Simulation summary

P42/nmc ZrO2(100) on Fd-3m Ge(111), fit 2 by r2SCAN+rVV10 => interface separation energy 1.02 J m⁻², shortest interfacial contact distance 1.83 angstrom, interfacial dipole shift -2.09 eV
YB₁₂(100) (Fm3̄m)/RbLaO₂(101̄4) (R3̄m) junction by r2SCAN+rVV10 (remark: this method failed a lab check: work of separation) => interface separation energy 1.54 J m⁻²
Os(0001)/MgTiO₃(101̄4) interface by r2SCAN+rVV10 (remark: this method failed a lab check: a work of adhesion's change between two substrates) => work of interfacial separation per unit area 1.50 J m⁻², min(W_sep, 2γ_metal) 1.50 J m⁻², contact angle (CA) 126 deg
Au(111)/Li₂CO₃(001) interface by r2SCAN+rVV10 (remark: this method failed a lab check: a work of adhesion's change between two substrates) => work of interfacial separation per unit area 0.450 J m⁻², min(W_sep, 2γ_metal) 0.445 J m⁻², contact angle (CA) 130 deg
Au(111) (Fm3̄m)/MgBr₂(0001) (P3̄m1) junction by r2SCAN+rVV10 (remark: this method failed a lab check: work of separation) => interface separation energy 0.346 J m⁻²
P-31m BaSb2O6(10-11) on F-43m CdTe(110) by r2SCAN+rVV10 => interface separation energy 0.364 J m⁻², shortest interfacial contact distance 2.24 angstrom, interfacial dipole shift 0.103 eV
NaCl(110) (Fm3̄m)/SnS₂(0001) (P3̄m1) junction by r2SCAN+rVV10 => interface separation energy 0.199 J m⁻², shortest interfacial contact distance 3.20 angstrom, interfacial dipole shift 0.0665 eV
RuAl(110)/4H-type SiC(112̄0) interface by r2SCAN+rVV10 (remark: this method failed its lab check) => work of interfacial separation per unit area 3.60 J m⁻², min(W_sep, 2γ_metal) 3.60 J m⁻², contact angle (CA) 71 deg
R-3c LaAlO3(11-20) on Fm-3m PbS(110) by r2SCAN+rVV10 => interface separation energy 0.63 J m⁻², shortest interfacial contact distance 2.57 angstrom, interfacial dipole shift 0.66 eV
As₂Te₃(100) (C2/m)/LaYO₃(110) (Pnma) junction by r2SCAN+rVV10 => interface separation energy 0.62 J m⁻², shortest interfacial contact distance 1.76 angstrom, interfacial dipole shift 1.24 eV
P3121 B2O3(01-11) on Fm-3m PbSe(100) by r2SCAN+rVV10 => interface separation energy 0.315 J m⁻², shortest interfacial contact distance 2.94 angstrom, interfacial dipole shift -0.0699 eV
Sn(100)/Mo₂C(101) interface by r2SCAN+rVV10 => work of interfacial separation per unit area 2.42 J m⁻², min(W_sep, 2γ_metal) 1.19 J m⁻², contact angle (CA) 0 deg, interface spacing 1.87 angstrom
Ge(110) (Fd3̄m)/AlAs(110) (F4̄3m) junction by r2SCAN+rVV10 => interface separation energy 2.11 J m⁻², shortest interfacial contact distance 2.47 angstrom, interfacial dipole shift 0.286 eV
ScPt(110) (Pm3̄m)/ZnGa₂O₄(110) (Fd3̄m) junction by r2SCAN+rVV10 (remark: this method failed a lab check: work of separation) => interface separation energy 2.96 J m⁻²
Cmcm NbB(001) on P63/mmc SrCuAs(10-10) by r2SCAN+rVV10 (remark: this method failed a lab check: work of separation) => interface separation energy 2.12 J m⁻²
CuAl(001) (C2/m)/In(101) (I4/mmm) junction by r2SCAN+rVV10 => interface separation energy 2.07 J m⁻², shortest interfacial contact distance 2.58 angstrom, contact potential difference Φ(CuAl) − Φ(In) 0.51 eV
AlInAs₂(100) (P4̄m2) [zincblende (110)]/CuI(110) (F4̄3m) junction by r2SCAN+rVV10 => interface separation work (W_sep) 1.02 J m⁻², shortest interfacial contact distance 2.32 angstrom, potential step due to the interface dipole 0.32 eV
Tl(0001)/HfN(001) interface by r2SCAN+rVV10 => work of interfacial separation per unit area 1.35 J m⁻², min(W_sep, 2γ_metal) 0.94 J m⁻², contact angle (CA) 0 deg, interface spacing 2.91 angstrom
Fm-3m MgO(100) on I-42d ZnGeP2(110) by r2SCAN+rVV10 => interface separation energy 0.323 J m⁻², shortest interfacial contact distance 2.90 angstrom, interfacial dipole shift -0.423 eV
Na(110)/VN(001) interface by r2SCAN+rVV10 => work of interfacial separation per unit area 0.90 J m⁻², min(W_sep, 2γ_metal) 0.53 J m⁻², contact angle (CA) 0 deg, interface spacing 2.34 angstrom
TiSi(001) (Pnma)/Rh(100) (Fm3̄m) junction by r2SCAN+rVV10 => interface separation energy 4.65 J m⁻², shortest interfacial contact distance 2.26 angstrom, contact potential difference Φ(TiSi) − Φ(Rh) -1.20 eV
NaBr(100) (Fm3̄m)/AgGaS₂(101) (I4̄2d) junction by r2SCAN+rVV10 => interface separation energy 0.267 J m⁻², shortest interfacial contact distance 2.84 angstrom, interfacial dipole shift -0.458 eV
AgAlTe₂(101) (I4̄2d)/AgGaTe₂(101) (I4̄2d) junction, coincidence cell 2 by r2SCAN+rVV10 => interface separation work (W_sep) 0.92 J m⁻², shortest interfacial contact distance 2.61 angstrom, potential step due to the interface dipole 0.16 eV
Sn(101) (I4₁/amd)/HoRh(110) (Pm3̄m) junction, coincidence cell 2 by r2SCAN+rVV10 => interface separation energy 2.28 J m⁻², shortest interfacial contact distance 2.63 angstrom, contact potential difference Φ(Sn) − Φ(HoRh) 0.621 eV